{"formula": "Au2CuIn", "sg": "Fm-3m", "xc": "PET-OMAD-S (machine-learned potential)", "cell volume V [Å³]": 265.9, "number of atoms in the cell": 16}
{"formula": "Al1 In3 Sb4", "sg": "Pmm2, #25", "xc": "DFT-PBE", "volume of the conventional unit cell [Å³]": 278.6, "number of formula units Z": 1, "volume per atom [Å³]": 34.82}